formula & space group & case & method & remark & result \\
\hline
Ba$_{4}$Ag$_{3}$Al & Pmm2 & - & DFT (r2SCAN) & - & atomic volume 37 A^3/atom \\
Mg1.857Pd0.143Si & Fm-3m & random alloy & DFT (r2SCAN) & - & avg. NN spacing (Mg–Si) 2.73 Å; avg. NN spacing (Pd–Si) 2.60 Å \\
Y$_{10}$Sn$_{3}$Te$_{3}$ & P-62m & - & DFT (r2SCAN) & - & compression modulus 64 GPa \\
KAu(IO$_{3}$)$_{4}$ & C2 & - & r2SCAN shifted to the HSE06 gap & - & refractive index n$_{b}$ at 589 nm 1.98; n (E ∥ a, λ = 589 nm) 2.12; refractive index at 589 nm normal to the ab plane 2.23 \\
Th$_{3}$Ir$_{2}$Ge$_{4}$ & C2/m & - & DFT (r2SCAN) & - & NN Ir–Ge separation 2.45 Å; NN Th–Ir separation 2.97 Å; NN Th–Ge separation 3.04 Å \\
ordered Sn$_{0.5}$Ge$_{0.5}$Te & R3m & - & r2SCAN + SOC & The undoped crystal's own electrons and holes change the coefficient by 10 μV/K or more up to 10¹⁹ per cm³ at 300 K, up to 10²⁰ at 600 K and up to 10²⁰ at 900 K, and the second set's often at heavier doping and lower temperature too. Those values, of which some even have their sign reversed, hang on the overlap, and on giving electrons and holes the same relaxation time. r2SCAN can close a real gap. HSE06 gives these bands a gap of 0.05 eV & intrinsic S$_{aa}$(300 K) -20 uV/K; intrinsic S$_{aa}$(600 K) -45 uV/K; intrinsic S$_{aa}$(900 K) -54 uV/K; Seebeck tensor component S$_{cc}$ at 300 K without doping -146 uV/K; Seebeck tensor component S$_{cc}$ at 600 K without doping -182 uV/K; Seebeck tensor component S$_{cc}$ at 900 K without doping -183 uV/K \\
La$_{4}$NS$_{3}$Cl$_{3}$ & P6$_{3}$mc & - & DFT (r2SCAN) & - & NN La–N separation 2.31 Å; NN La–S separation 2.88 Å; NN La–Cl separation 2.98 Å \\
double perovskite Sr2AlTaO6 & Fm-3m & - & G0W0 with spin-orbit coupling & - & calculated VBM–CBM gap 5.9 eV \\
LaSc2S3 & P-3m1 & - & DFT (r2SCAN) & - & T$_{lum}$ (film thickness 10 nm) 79 %; hyperbolic bandwidth 0.00 eV; mean interband ε″ (800–2500 nm) 9.9 \\
TaAuAl$_{2}$ & P4/mmm & - & DFT (r2SCAN) & - & unscreened Drude plasma frequency ħω_p 4.78 eV; minimum Drude plasma frequency over polarization directions 4.50 eV; lowest plasmon frequency 18.03 eV; absorptance averaged over the solar spectrum in the opaque limit 49 %; T$_{lum}$ (film thickness 10 nm) 29 %; hyperbolic bandwidth 0.00 eV \\
amorphous As15Te33S26Se26 & - & - & r2SCAN+rVV10 & a learned potential made the glass & harmonic specific heat at 500 K 0.297 J/g·K; harmonic specific heat at 600 K 0.299 J/g·K \\
Ca5(BO3)3F & Cm & electrons & HSE06 + SOC & - & max. power factor/τ (T = 300 K) 3.2 ×10¹⁰ W/(m K² s); max. power factor/τ (T = 600 K) 8.5 ×10¹⁰ W/(m K² s); max. power factor/τ (T = 900 K) 14 ×10¹⁰ W/(m K² s) \\
Ta$_{3}$W(PO$_{4}$)$_{6}$ & R3 & - & r2SCAN+U and HSE06 & signs depend on the cell's orientation & piezoelectric constant d11 0.2 pC/N; piezoelectric constant d14 1.0 pC/N; piezoelectric constant d15 -0.7 pC/N; piezoelectric constant d22 -0.7 pC/N; piezoelectric constant d31 -1.1 pC/N; piezoelectric constant d33 1.4 pC/N \\
MgZrSnO4 & I4/mmm & - & r2SCAN+rVV10 & - & E$_{f}$ -2.7 eV per atom \\
SnGe3Te4 & R3m & holes & r2SCAN + SOC & The undoped crystal's own electrons and holes change the coefficient by 10 μV/K or more up to 10¹⁸ per cm³ at 300 K, up to 10¹⁹ at 600 K and up to 10¹⁹ at 900 K, and the second set's often at heavier doping and lower temperature too. Those values hang on the gap, and on giving electrons and holes the same relaxation time. r2SCAN usually makes a gap too narrow. HSE06 gives these bands a gap of 0.17 eV & thermopower at 900 K for a doping level of 1e+18 cm⁻³ 50 uV/K; thermopower at 900 K for a doping level of 1e+19 cm⁻³ 132 uV/K; thermopower at 900 K for a doping level of 1e+20 cm⁻³ 212 uV/K \\
Ge$_{2}$TiSe$_{2}$Te$_{2}$ & C2/m & in the unit cell of Ge$_{2}$SnSe$_{2}$Te$_{2}$ & rev-vdW-DF2 & - & mean nearest-neighbour distance 2.617 Å; average nearest-neighbor distance at the 6-coordinate Ti site 2.717 Å \\
MgO & Fm-3m & Li on Mg's site next to a vacancy of Mg & hybrid DFT (HSE06) & - & E$_{b}$ (energy cost of separating the pair) for E$_{F}$ = E$_{v}$ + E$_{g}$/2 -0.92 eV; E$_{b}$ (energy cost of separating the pair) for n-type limit, E$_{F}$ = E$_{c}$ -0.92 eV; E$_{b}$ (energy cost of separating the pair) for neutral pair from neutral constituents 1.23 eV \\
Cs$_{3}$Au$_{2}$I$_{7}$ & I4/mmm & - & r2SCAN+rVV10 & - & Drude plasma energy ħΩ_p 2.65 eV; square root of the mean-square Fermi velocity 8.91 ×10⁵ m/s; electrical resistivity times electron MFP 62.9 ×10⁻¹⁶ Ω m²; plasma frequency along the direction where it is lowest 0.25 eV; plasma frequency along the direction where it is highest 3.24 eV; resistivity scaling figure of merit ρλ for the best axis 42.1 ×10⁻¹⁶ Ω m² \\
SrAu$_{4}$Sn & F-43m & - & DFT (r2SCAN) & - & modulus of rigidity 23.5 GPa; Young's modulus 65.0 GPa; Poisson ratio 0.38; crystal density 12.8 g/cm3; bulk modulus of elasticity 92.9 GPa; universal elastic anisotropy index 0.39 \\
NiIr$_{3}$ & Cmmm & - & DFT (r2SCAN) & - & Curie temperature (Tc) 447 K; mean-field ordering temperature 578 K; paramagnetic Curie–Weiss temperature 529 K; energy span of the magnon dispersion 689 meV \\
Mn$_{5}$Pd$_{15}$B & P4/mmm & - & DFT (r2SCAN) & - & atomic volume 15 A^3/atom \\
Ca$_{2}$CuIn & Cm & - & DFT (r2SCAN) & - & crystal density 4.15 g/cm3; energy above the lowest-energy combination of other phases 53 meV atom⁻¹; crystal binding energy relative to isolated atoms 2.94 eV per atom; density of states at the Fermi energy 0.43 per eV per atom \\
Cs$_{2}$AgI$_{3}$ & Pnma & - & r2SCAN+rVV10 & - & mean atoms-in-molecules (AIM) basin volume for Cs 39.7 Å³; mean atoms-in-molecules (AIM) basin volume for Ag 25.2 Å³; mean atoms-in-molecules (AIM) basin volume for I 53.4 Å³ \\
La$_{6}$Al$_{2}$GeS$_{14}$ & P3 & - & DFT (r2SCAN) & - & lanthanum 5d occupation number per atom 1.7; lanthanum 4f occupation number per atom 0.2; centre of gravity of the occupied La 4f states with respect to the top of the valence band -1.44 eV; aluminum 3p occupation number per atom 1.7; germanium 4s occupation number per atom 1.2; centre of gravity of the occupied Ge 4s states with respect to the top of the valence band -10.09 eV \\